First-principles data

Li2FeO3 (space group C2/m) by r2SCAN+U -> electron mass (along [101]) 1.6 m_e, electron mass (along b) 2.5 m_e, electron mass (along [10−1]) 15 m_e
monoclinic NbMnO4 (space group C2/m) by r2SCAN+U -> electron mass (along b) 0.46 m_e, electron mass (at 27° from [101]) 4.3 m_e
Sn4SeS3 (space group Pmn21) by r2SCAN+rVV10 -> electron mass (along b) 0.19 m_e, electron mass (along c) 0.73 m_e, electron mass (along a) 0.81 m_e
tetragonal Cu3PSe4 (space group I-42m) by DFT-r2SCAN -> electron mass (in the ab plane) 0.34 m_e, electron mass (along c) 0.43 m_e